First-principles data

## KTiS2 in P-3m1
DFT (PBEsol) results
remark: doubtful
resistivity from phonons at 300 K (in the basal plane): 122.8 μΩ cm
resistivity from phonons at 300 K (along c): 652.6 μΩ cm
electron-phonon coupling constant λ: 0.861
electrons' mean free path at 300 K: 1.354 nm

## Ba2Sr2Nb2O9 in C2/c
r2SCANh results
net moment: 0.0 μB per atom

## MoAlN2 in P3m1
DFT (PBEsol) results
energy of formation: -0.7 eV per atom

## B1 rubidium chloride
r2SCAN+rVV10 results
energy of formation: -2.3 eV per atom
experiment: formation enthalpy -435.4 kJ/mol, or -2.256 eV/atom (298 K)

## Ba2Ag3Ge5 in P-4m2, compare: unasked
RPBE results
volume in RPBE: 24.60 Å³ per atom
formation energy in RPBE: -0.301 eV per atom

## La2PdSe4 in I4/mmm
r2SCAN+rVV10 results
density: 6.23 g/cm³
energy above competing phases: 183 meV/atom
cohesive energy: 5.00 eV/atom
states at Fermi level: 0.97 per eV per atom

## Cs2TlPb2 in C2/c
DFT (PBE) results
volume: 56 Å³ per atom

## Ba2SrCl6 in Immm
r2SCAN0 results
energy of formation: -3.0 eV per atom

## LuAu2In in Fm-3m
PBEsol with the coupling to phonons results
Sommerfeld coefficient γ: 5.96 mJ/(mol K²)

## fluorite-type nickel disilicide, uniaxial strain ∥ [001]: -0.75%
PET-OMat-S (machine-learned potential) results
energy relative to the unstrained cell: 0.187 meV/atom
uniaxial stress, positive in tension: -0.605 GPa

## wurtzite gallium nitride in P63mc, -1.6% isotropic strain within the (11-20) plane
DFT (PBEsol) results
lowest optical phonon at the zone centre (negative if imaginary): 133.7 cm⁻¹
mean electronic relative permittivity: 5.741
long-wavelength refractive index (mean over directions): 2.396
experiment: unstrained GaN (P63mc): electronic permittivity 5.35; unstrained GaN (wurtzite, P63mc): refractive index 2.4 (at 555 nm, 300 K)

## germanium carbide in R-3m, uniaxial strain ∥ [1-100]: +2%
DFT-LDA results
remark: doubtful
mean electron mass: 0.29 electron masses

## GaOF in Pmmn
r2SCAN+rVV10 results
density: 5.46 g/cm³
energy above competing phases: 65 meV/atom
cohesive energy: 4.69 eV/atom

## Hf3Ti2Rh3 in P63/mcm
r2SCAN meta-GGA results
remark: the magnetic order is undecided
largest atomic moment: 0.40 μB
magnetisation: 0.10 T
size of the spin polarisation at Fermi level: 2 %
lead of parallel spins over the best other order: 1 meV per magnetic atom

## Li2O in Fm-3m, at 5 GPa
DFT (PBE) results
theoretical smallest direct gap: 5.502 eV

## RbOH·H2O in Cmc21
r2SCAN+rVV10 results
density: 2.91 g/cm³
energy above competing phases: 23 meV/atom
cohesive energy: 3.56 eV/atom

## Nb3C2I in P-3m1, point defect I_Nb× (6-fold site), relative to the pure elements, supercell of 24 atoms
DFT-LDA results
remark: doubtful: it includes the strain energy of another functional's geometry
defect formation energy: 10.4 eV

## UMnAsN in P4/nmm
r2SCAN+rVV10 results
remark: the magnetic order is undecided
net moment: 0.0 μB per atom

## Cs2PbVBr6 in Fm-3m
r2SCAN+U+rVV10 results
net moment: 0.0 μB per atom

## BiReO4(TeO3) in P21
r2SCAN meta-GGA results
density: 6.28 g/cm³
energy above competing phases: -14 meV/atom
cohesive energy: 4.66 eV/atom

## Na2EuS2 in P-3m1
r2SCAN+rVV10 results
largest atomic moment: 6.86 μB
magnetisation: 0.69 T
lead of parallel spins over the best other order: 0.0 meV per magnetic atom

## BaPd in P63/mmc
r2SCAN meta-GGA results
density: 6.50 g/cm³
energy above competing phases: -20 meV/atom
cohesive energy: 3.66 eV/atom
states at Fermi level: 0.23 per eV per atom

## rock-salt strontium selenide in Fm-3m
DFT (PBEsol) results
mean lattice thermal conductivity at 300 K: 15.22 W/(m K)
mean lattice thermal conductivity at 300 K with a single isotope of each element: 16.20 W/(m K)

## CaVAsO6 in Cm, +1% isotropic strain within the (001) plane
DFT-LDA results
remark: doubtful
hole mass (harmonic mean over directions): 7.008 m_e